Simulation summary

| compound | symmetry | functional | remark | result |
|---|---|---|---|---|
| alpha-silicon nitride | - | r2SCAN | - | magnetic moment per formula unit 0.00 μB |
| KInO | R3m | r2SCAN+rVV10 | - | total magnetic moment 0.00 μB/formula unit |
| Rh5Ga2Ge | Pbam | r2SCAN | - | magnetic moment per formula unit 0.00 μB |
| Gd7AlV8O32 | Fmm2 | HSE06 | the magnetic order is undecided | magnetic moment 7.00 μB/formula unit |